Simulation summary

According to r²SCAN+rVV10 with HSE06 band edges, a tetragonal copper tungsten sulfide (001)/rock-salt terbium nitride (100) heterostructure (remark: 4f levels left out) has a valence band offset of Cu2WS4 with respect to TbN of -1.63 eV and a conduction band offset of Cu2WS4 with respect to TbN of -0.06 eV.
At the r²SCAN+rVV10 with HSE06 band edges level, an orthorhombic GeAsSe (001)/monoclinic HZO (001) [ferroelectric hafnia (100)] heterostructure shows a valence band offset of GeAsSe with respect to HfZrO4 of 1.86 eV and a conduction band offset of GeAsSe with respect to HfZrO4 of -1.58 eV.
At the r²SCAN+rVV10 with HSE06 band edges level, a cubic indium arsenide (110)/orthorhombic SrN6 (011) heterostructure shows a valence band offset of InAs with respect to SrN6 of 2.37 eV and a conduction band offset of InAs with respect to SrN6 of -2.25 eV.
At the r²SCAN+rVV10 with HSE06 band edges level, F-43m SiGe(110) on Fd-3m Si(110) (remark: not checked against measurements) shows a valence band offset of SiGe with respect to Si of 0.49 eV and a conduction band offset of SiGe with respect to Si of 0.38 eV. Experiment gives the interface of Si with Si0.5Ge0.5 a valence band offset of 360 meV (Si0.5Ge0.5's edge is the higher, film, strained, on unstrained Si (y = 0), error 60 meV, in situ x-ray photoemission) and a conduction band offset of 185 meV (Si0.5Ge0.5's edge is the higher, film, 298 K, strain-symmetrized superlattice, I-V transport).